First-principles data

With r2SCAN, we obtain for Rb6Si10O23 (#38) (remark: signs depend on the cell's orientation) a piezoelectric charge coefficient d15 of 3.1 pC/N, a piezoelectric charge coefficient d24 of -0.8 pC/N, a piezoelectric charge coefficient d31 of 0.8 pC/N, a piezoelectric charge coefficient d32 of -0.8 pC/N and a piezoelectric charge coefficient d33 of -0.8 pC/N.
With r2SCAN, we obtain for Au5Pd6Sc (#71) a bulk elastic modulus of 163 GPa.
Calculations on Ru3AlGe2 (P4/mmm) with r2SCAN yield an average Bader volume of Ru of 17.2 Å^3, an average Bader volume of Al of 5.1 Å^3 and an average Bader volume of Ge of 11.9 Å^3.
With the Bethe-Salpeter equation for an X-ray absorption spectrum (on r2SCAN's bands), we obtain for TaOI3 (C2/m) (element: O) a X-ray absorption cross section at the first maximum of the oxygen K edge from the Bethe–Salpeter equation of 3.02 Mb.
Calculations on AlPtMn (#194) with r2SCAN yield a rigidity modulus of 56 GPa and a modulus of elasticity of 150 GPa.
Calculations on PtY4Ge8 (#25) with r2SCAN yield a volume-specific absorption cross-section σ_abs/V of a small sphere in H₂O (400–700 nm) of 15 μm²/μm³ and a volume-specific absorption cross-section σ_abs/V of a small sphere in H₂O (700–1350 nm) of 6.5 μm²/μm³.
Calculations on Hf2MgScN (#123) with r2SCAN yield a lightness (L*) of 75, a CIELAB a* (+ red, − green) of -1, a colour coordinate b* of -4 and a chroma in the CIE L*a*b* colour space of 5.
With r2SCAN+rVV10, we obtain for NaSr2PuTe4 (P2/m) a minimum plutonium–tellurium bond distance d_min of 3.14 Å, a minimum sodium–tellurium bond distance d_min of 3.19 Å and a minimum strontium–tellurium bond distance d_min of 3.28 Å.